{"compound": "Ba2PbSnSe3S", "space_group": "Pm, No. 6", "system": "[001] axis strained uniaxially by +1%", "method": "DFT (PBEsol)", "lowest optical phonon frequency at Γ (imaginary shown as negative) [cm-1]": 34.65}
{"compound": "BeHgMnTe3", "space_group": "Imm2, No. 44", "method": "MACE-MPA-0 (machine-learned potential)", "remark": "not the ground state", "lowest optical phonon frequency at Γ (imaginary shown as negative) [cm-1]": 29.03}
{"compound": "Zr4CoCu", "space_group": "Cmmm, No. 65", "method": "hybrid DFT (HSE06)", "lowest optical phonon frequency at Γ (imaginary shown as negative) [cm-1]": 89.06}
{"compound": "ZnAl2GeN4", "space_group": "Pm, No. 6", "method": "DFT (r2SCAN)", "lowest optical phonon frequency at Γ (imaginary shown as negative) [cm-1]": 143.1}
{"compound": "IrPtCuAl3", "space_group": "Cmmm, No. 65", "method": "PET-OMat-S (machine-learned potential)", "lowest optical phonon frequency at Γ (imaginary shown as negative) [cm-1]": 46.13}
{"compound": "Ti4ZnInO2", "space_group": "P-6m2, No. 187", "system": "(10-10) biaxial strain, ε_∥ = +2.4%, ε_⊥ = 0", "method": "DFT (r2SCAN)", "lowest optical phonon frequency at Γ (imaginary shown as negative) [cm-1]": 65.03}
{"compound": "YMoN3", "space_group": "Ama2, No. 40", "system": "+0.75% isotropic strain within the (010) plane", "method": "DFT (PBEsol)", "lowest optical phonon frequency at Γ (imaginary shown as negative) [cm-1]": 66.82}
{"compound": "SrRuP", "space_group": "P4/nmm, No. 129", "system": "-1.6% isotropic strain within the (001) plane", "method": "hybrid DFT (HSE06)", "lowest optical phonon frequency at Γ (imaginary shown as negative) [cm-1]": 83.11}